| formula | space group | case | theory | surface IP [eV] |
|---|---|---|---|---|
| BaS3 | Aea2 | (100) surface, 6.8 Å film | HISS | 5.47 |